Crystal, Space group, Case, Method, Remark, Result, experiment
Ag3SbS4, Pmn2_1, free holes, HSE06 + SOC, -, maximum power factor per unit relaxation time (PF/τ) at 300 K 10 ×10¹⁰ W/(m K² s); maximum power factor per unit relaxation time (PF/τ) at 600 K 28 ×10¹⁰ W/(m K² s); maximum power factor per unit relaxation time (PF/τ) at 900 K 43 ×10¹⁰ W/(m K² s), -
K4BaV2S8, Ibam, -, r2SCAN+rVV10, -, r.m.s. amplitude of vibration of vanadium parallel to the a axis at 298 K 0.105 Å; rms displacement of V along the b axis at 298 K 0.113 Å; rms vibrational amplitude of vanadium in the c direction at 298 K 0.107 Å; r.m.s. amplitude of vibration of sulfur parallel to the a axis at 298 K 0.135 Å; rms displacement of S along the b axis at 298 K 0.154 Å; rms vibrational amplitude of sulfur in the c direction at 298 K 0.143 Å, -
LiNiO2, P2_1/c, -, HSE06, -, highest Ni on-site moment magnitude within atom-centered spheres 0.90 Bohr magnetons; highest O on-site moment magnitude within atom-centered spheres 0.12 Bohr magnetons, -
FePd6Zn5, C2/m, -, HSE06, doubtful: it includes the strain energy of another functional's geometry, formation enthalpy -0.7 eV atom⁻¹, -
Ta2V4InSn(103) surface, P4/mmm, -, r²SCAN, -, work function Φ 3.9 eV, -
hexagonal TbH3, -, free holes, r2SCAN + SOC, "The undoped crystal's own electrons and holes change the coefficient by 10 μV/K or more up to 10¹⁹ per cm³ at 300 K, up to 10¹⁹ at 600 K and up to 10²⁰ at 900 K, and the second set's often at heavier doping and lower temperature too. Those values hang on the gap, and on giving electrons and holes the same relaxation time. r2SCAN can close a real gap. In the DFT code and without spin-orbit coupling, HSE06 gives these bands a gap of 0.27 eV", S at carrier concentration 1e+18 cm⁻³ and T = 600 K 22 uV/K; S at carrier concentration 1e+19 cm⁻³ and T = 600 K 70 uV/K; S at carrier concentration 1e+20 cm⁻³ and T = 600 K 90 uV/K, -
Au4Hg9, I-43m, -, r²SCAN, -, formation enthalpy 0.1 eV atom⁻¹, -
AgHgPTe4, Pc, -, PBEsol, doubtful: the gap is so narrow that the bands may be inverted, reciprocal of the direction-averaged inverse hole effective mass 0.103 m0, -
RbAuBr4, P21/c, "Br vacancy, site 4e at 0.46 0.7 0.33", HSE06, -, (+/0) level relative to the valence band maximum 0.85 eV; donor ionization energy (+/0) 1.59 eV; acceptor ionization energy (0/-) 2.19 eV; (0/-) level's depth below the conduction band minimum 0.25 eV, -
MgSnO3, I4/mcm, -, r²SCAN, -, pressure derivative of the band gap 35.2 meV/GPa; calculated V(dE_g/dV) -6.10 eV; bulk modulus −V(∂P/∂V) 173 GPa, -
ordered Ga0.875Al0.125As, F-43m, "point defect C_As, on the 16e position, fractional coordinates 0.38, 0.38, 0.38", r2SCAN with HSE06 band edges, -, acceptor ionization energy (0/-) 0.04 eV; (0/-) level's depth below the conduction band minimum 1.43 eV, -
Rb4Au2BiP, Amm2, -, r2SCAN+rVV10, -, bismuth electric field gradient (V_zz) -33.4 ×10²¹ V/m²; electric field gradient asymmetry η at the bismuth nucleus 0.18; magnitude of the Bi quadrupole coupling constant 341 MHz; highest Bi NQR frequency 56.7 MHz; phosphorus electric field gradient (V_zz) -3.62 ×10²¹ V/m²; electric field gradient asymmetry η at the phosphorus nucleus 0.08, -
β-In2S3, -, temperature: 600 K, r²SCAN, -, lattice thermal conductivity κ_L in the a direction 1.2 W/mK; lattice thermal conductivity κ_l in the b direction 1.2 W/mK; c-axis lattice thermal conductivity 1.3 W/mK, -
cubic Sc2O3, Ia-3, nearest-neighbor Si_Sc–Si_Sc pair, PBE0, some electrons of Si_Sc–Si_Sc(-4) may be the host's own, (2-/4-) level relative to the valence band maximum 5.76 eV, -
amorphous indium-oxygen (40 at.% In and 60 at.% O), -, "point defect Se_O, arithmetic mean over sites", HSE06, this method missed its lab check; a learned potential made the glass; often inside a band, vertical trap level above the valence band edge for q = +1 → 0 2.55 eV; vertical trap depth below the conduction band edge for q = +1 → 0 -0.43 eV, -
Bi4Ti3O12, Pc, "Ti on Bi's site, site 2a at 0.45 0.25 0.74", r2SCAN with HSE06 band edges, -, unpaired electron number in the q = +1 state 0.00; unpaired electron number in the q = 0 state 1, -
T2-MgAl2C2, -, point defect v_C, r2SCAN with HSE06 band edges, -, zero-phonon line energy E_ZPL for capture of a hole by the defect with charge +1 1.70 eV; relaxation energy for hole capture in charge state +1 0.48 eV; average phonon energy ⟨ħω⟩ for hole trapping at a defect of charge +1 55 meV; lower bound on the electron–phonon coupling strength (Huang–Rhys S) for hole capture at defect charge +1 8.8; classical activation energy for non-radiative capture of a hole by the defect with charge +1 0.76 eV; PL peak position for radiative hole capture by the +1 charge state 1.21 eV, -
Y2Cu2Sn, P4/mbm, -, r²SCAN, -, majority-minus-minority spin polarisation of the current 0.00 %; smallest principal value of the plasma frequency tensor 2.80 eV; ħω_p (largest principal component) 5.53 eV; resistivity–mean free path product 17.4 10⁻¹⁶ Ω m²; best-axis resistivity scaling figure of merit ρ_0 × λ 9.7 10⁻¹⁶ Ω m²; ρ × λ (worst-case axis) 28.8 10⁻¹⁶ Ω m², -
W5Mo4, I4/mmm, at 5 GPa, HSE06, -, atomic volume 15 A^3/atom, -
Cd6S5Se, P31m, -, Stillinger-Weber (force field), without LO-TO splitting, highest Γ-point phonon frequency 378 cm^-1, -
Li2SrNbF8, I-4, -, r²SCAN, -, electron band mass 8.70 m0, -
1T-HfS2, -, -, rev-vdW-DF2, -, formation enthalpy -1.6 eV atom⁻¹, -
CsRb2Al3F12, R-3m, -, r²SCAN, -, density-of-states mass of conduction electrons 0.53 m0; conduction band effective density of states N_c at 300 K 9.7e+18 cm⁻³; energy difference between the first and second conduction bands 2.05 eV; m_h* 7.9 m0; hole DOS effective mass 18 m0; effective density of states at the valence band edge at 300 K 1.8e+21 cm⁻³, -
ZnNiF6, R-3, -, HSE06, -, calculated direct gap E_g^dir 3.69 eV; calculated band gap in the presence of spin-orbit coupling 3.69 eV, -
NbRuCoAl, F-43m, -, AM05+SOC, -, net spin moment 0.2 μB per atom, -
ordered Ge0.75Si0.25, P2_1/m, ε_biax = +2% in the (001) plane, HSE06, -, calculated smallest direct gap 0.417 eV, -
Sc2Mn3Si5, Ibam, -, r²SCAN, -, atomic volume 14 A^3/atom, -
TlAsO2, Cc, -, AFQMC on cohesion (against r2SCAN), -, cohesive energy correction ΔE_coh from AFQMC 0.05 eV atom⁻¹, -
Zn7Al2, P-31m, -, r²SCAN, -, wavelength of the reflectance dip 490 nm; reflectivity at the bottom of the spectral dip 76 %, -
NaMnSi2O6, C2/c, temperature: 300 K, r2SCAN+U, -, phononic part of the thermal conductivity 8.0 W/mK; monoisotopic lattice thermal conductivity 8.0 W/mK; polycrystalline lattice thermal conductivity (100 nm grain size) 5.5 W/mK; thermal diffusivity α (lattice only) 3.1 mm²/s; constant-volume heat capacity 2.61 MJ/(m³ K); anharmonic phonon linewidth as a percentage of phonon frequency (weighted by heat capacity) 1.5, -
zinc-blende MgTe, -, -, HSE06, -, calculated smallest direct gap 3.263 eV, "band gap = 3.4 eV (zincblende, direct, low temperature)"
BaGaGeH, P3m1, -, r²SCAN, -, isotropic average of the electronic dielectric tensor 15.55, -